Simulation summary

DFT (PBEsol) run on Rb4H3Cl in Pm-3m finished: average high-frequency dielectric constant = 2.747, direction-averaged CLTE at 300 K = 39.09 ×10⁻⁶ K⁻¹, Grüneisen constant γ at 300 K = 1.364, isobaric heat capacity Cp at T = 300 K = 181.68 J/(mol K), entropy at 298.15 K = 299.36 J/(mol K), directionally averaged long-wavelength refractive index = 1.657
DFT (r2SCAN) run on BaSn₄(PO₄)₆ in R3̄, rhombohedral finished: vibrational entropy at 50 K = 46 J/(mol K), vibrational entropy at 100 K = 154 J/(mol K), vibrational entropy at 200 K = 388 J/(mol K), vibrational entropy at 298 K = 592 J/(mol K), vibrational entropy at 600 K = 1057 J/(mol K), vibrational entropy at 1000 K = 1460 J/(mol K)